Calculations on Ni5Fe [P-62m, #189] with MACE-MPA-0 (machine-learned potential) yield a unit-cell volume (Z = 1) of 66.29 Å³ and a volume per atom of 11.05 Å³.
Calculations on Tl8Sb3S9 [Cm, #8] with r2SCAN+rVV10 yield a unit-cell volume (Z = 2) of 1128 Å³ and a volume per atom of 28.21 Å³.